* CoIrGe2Si2 (R-3m): GGA-PBEsol cell volume V (hexagonal axes, Z = 3) 266.9 Å³
* Pd3AsP3Se2 (No. 60): r²SCAN cell volume V (Z = 8) 1356 Å³, volume per atom 18.83 Å³
* K2YCuSb2 (No. 115): r²SCAN cell volume V (Z = 1) 191.6 Å³, volume per atom 31.94 Å³
* FeCo3 (No. 166): r²SCAN cell volume V (hexagonal axes, Z = 3) 133.3 Å³, volume per atom 11.11 Å³
* Cd2Ge2AsP3 (No. 5): PET-OMat-S (machine-learned potential) cell volume V 382.1 Å³, number of formula units Z 2
* Ta5MoN6 (No. 162): SevenNet-l3i5 (machine-learned potential) cell volume V 130.1 Å³, number of formula units Z 1
* TiCuAl4 (No. 139): OFR2 cell volume V 219.0 Å³, number of formula units Z 2
* NbNi6Ge (P-6m2): GGA-PBEsol cell volume V (Z = 1) 91.55 Å³, volume per atom 11.44 Å³
* TlSrNpBr6 (P-31c): r2SCAN+U cell volume V 723.1 Å³, number of atoms in the cell 18
* Ca4Zn2Ga (No. 166): r²SCAN cell volume V (hexagonal axes, 21 atoms) 582.8 Å³
* In2GaAl2P5 (No. 160): GFN1-xTB (tight binding) cell volume V (hexagonal axes) 704.0 Å³, number of formula units Z 3
* LuCo2Si2 (No. 57): r²SCAN cell volume V 269.4 Å³, number of atoms in the cell 20